First-principles data

We ran r2SCAN on Np2MnN3 [Immm, No. 71] and found that its mean Bader charge (Mn) is 0.98 e, its mean Bader charge (Np) is 1.93 e and its mean Bader charge (N) is -1.61 e.
We ran r2SCAN on ErAl [Pbcm] and found that its mean Bader charge (Er) is 1.21 e and its mean Bader charge (Al) is -1.21 e.
We ran r2SCAN on Pt2ScCa2 [C2/c, No. 15] and found that its mean Bader charge (Ca) is 1.36 e, its mean Bader charge (Sc) is 1.41 e and its mean Bader charge (Pt) is -2.07 e.
We ran r2SCAN+U on β-LiVO5As and found that its mean Bader charge (Li) is 0.91 e, its mean Bader charge (V) is 2.21 e, its mean Bader charge (As) is 2.89 e and its mean Bader charge (O) is -1.20 e.
When Sn4Au2Ca3 [C2/m, No. 12] is calculated with r2SCAN, the mean Bader charge (Ca) is 1.39 e, the mean Bader charge (Au) is -1.27 e and the mean Bader charge (Sn) is -0.40 e.
When In3Zn8Ca3 [Immm, No. 71] is calculated with r2SCAN, the mean Bader charge (Ca) is 1.38 e, the mean Bader charge (Zn) is -0.40 e and the mean Bader charge (In) is -0.31 e.
We ran r2SCAN on SrCo4In2Ge4 [I-42m] and found that its mean Bader charge (Sr) is 1.32 e, its mean Bader charge (Co) is -0.33 e, its mean Bader charge (In) is 0.42 e and its mean Bader charge (Ge) is -0.21 e.
When ZrAgRbTe2S [P21/m, No. 11] is calculated with r2SCAN+rVV10, the mean Bader charge (Rb) is 0.80 e, the mean Bader charge (Ag) is 0.06 e, the mean Bader charge (Zr) is 1.99 e, the mean Bader charge (Te) is -0.81 e and the mean Bader charge (S) is -1.22 e.
We ran r2SCAN on Hf5Al [Cmmm] and found that its mean Bader charge (Hf) is 0.20 e and its mean Bader charge (Al) is -0.99 e.
We ran r2SCAN on In4LaSr [F-43m, No. 216] and found that its mean Bader charge (Sr) is 1.25 e, its mean Bader charge (La) is 1.22 e and its mean Bader charge (In) is -0.62 e.
We ran r2SCAN+rVV10 on C18H20B2F6MnN12Sb [P-1] and found that its mean Bader charge (F) is -0.73 e.
We ran r2SCAN on MgCe [P4/mmm, No. 123] and found that its mean Bader charge (Ce) is 0.53 e and its mean Bader charge (Mg) is -0.53 e.
We ran r2SCAN on Zn17MnSc [R3m, No. 160] and found that its mean Bader charge (Sc) is 1.52 e, its mean Bader charge (Mn) is 0.70 e and its mean Bader charge (Zn) is -0.13 e.
We ran r2SCAN+rVV10 on CsTbCdTe3 [Cmcm] and found that its mean Bader charge (Cs) is 0.79 e, its mean Bader charge (Tb) is 1.79 e, its mean Bader charge (Cd) is 0.48 e and its mean Bader charge (Te) is -1.02 e.
When FrH5I2O6F4 [P21/c, No. 14] is calculated with r2SCAN, the mean Bader charge (Fr) is 0.96 e, the mean Bader charge (H) is 0.66 e, the mean Bader charge (I) is 2.84 e, the mean Bader charge (O) is -1.17 e and the mean Bader charge (F) is -0.72 e.
We ran r2SCAN on Sn3Zn6Ba2 [P-62m, No. 189] and found that its mean Bader charge (Ba) is 1.23 e, its mean Bader charge (Zn) is -0.06 e and its mean Bader charge (Sn) is -0.70 e.
We ran r2SCAN+U on V2Co2MgO8 [Pm, No. 6] and found that its mean Bader charge (Mg) is 1.75 e, its mean Bader charge (Co) is 1.48 e, its mean Bader charge (V) is 2.26 e and its mean Bader charge (O) is -1.15 e.
We ran r2SCAN+U on MnO2H [Pnma, No. 62] and found that its mean Bader charge (Mn) is 1.84 e, its mean Bader charge (O) is -1.24 e and its mean Bader charge (H) is 0.64 e.
When LaLiCl4 [I41/a, No. 88] is calculated with r2SCAN+rVV10, the mean Bader charge (Li) is 0.91 e, the mean Bader charge (La) is 2.15 e and the mean Bader charge (Cl) is -0.76 e.
When AlMg3Ba2Ge4 [P-4m2, No. 115] is calculated with r2SCAN, the mean Bader charge (Ba) is 1.21 e, the mean Bader charge (Mg) is 1.51 e, the mean Bader charge (Al) is 1.08 e and the mean Bader charge (Ge) is -2.01 e.
When RaK2Br6 [P-1, No. 2] is calculated with r2SCAN+rVV10, the mean Bader charge (K) is 0.85 e, the mean Bader charge (Ra) is 1.60 e and the mean Bader charge (Br) is -0.55 e.
We ran r2SCAN on GaSbO3 [Cc, No. 9] and found that its mean Bader charge (Ga) is 1.96 e, its mean Bader charge (Sb) is 1.99 e and its mean Bader charge (O) is -1.32 e.
When C13H15Cl4N3O2Sn [P-1, No. 2] is calculated with r2SCAN+rVV10, the mean Bader charge (N) is -1.35 e, the mean Bader charge (H) is 0.13 e, the mean Bader charge (Sn) is 2.25 e, the mean Bader charge (C) is 0.38 e, the mean Bader charge (O) is -1.24 e and the mean Bader charge (Cl) is -0.63 e.
When Cu4La2CaSi4 [Immm, No. 71] is calculated with r2SCAN, the mean Bader charge (Ca) is 1.41 e, the mean Bader charge (La) is 1.52 e, the mean Bader charge (Cu) is -0.45 e and the mean Bader charge (Si) is -0.66 e.